Simulation summary

Ga2Sr3O6 [C2/m]; DFT (r2SCAN); total magnetic moment per formula unit: 0.00 Bohr magnetons
Bi2CoMnSb2 [Pm]; DFT (PBE) (remark: another spin order may be lower); total magnetic moment per formula unit: 2.39 Bohr magnetons
CaAl2O4 [C2]; DFT (r2SCAN); total magnetic moment per formula unit: 0.00 Bohr magnetons
Ti5Hg2N4 [P-3m1]; DFT (r2SCAN); total magnetic moment per formula unit: 0.00 Bohr magnetons
Ir2CoNi13 [P4/mmm]; DFT (PBEsol) (remark: another spin order may be lower); total magnetic moment per formula unit: 9.19 Bohr magnetons
MnLi5H8 [Cmmm]; DFT (r2SCAN); total magnetic moment per formula unit: 0.00 Bohr magnetons
AlSrSbO4 [Pnma]; DFT (r2SCAN); total magnetic moment per formula unit: 0.00 Bohr magnetons
PdScP [F-43m]; r2SCAN+rVV10; total magnetic moment per formula unit: 0.00 Bohr magnetons